Calculated properties

crystal  method  result
Ru(0001)/MoN(0001)  r2SCAN+rVV10  interface separation energy 3.97 J/m^2; effective work of adhesion min(W_sep, 2γ_metal) 3.97 J/m^2; equilibrium wetting angle θeq 77.1 °; interface spacing 1.27 Å
TiC(100) with a ZrSi(111) overlayer, fit 2  r2SCAN+rVV10  work of separation per unit area 2.09 J/m^2; closest atomic contact across the interface 1.91 Å; contact potential difference Φ(film) − Φ(substrate) -0.447 eV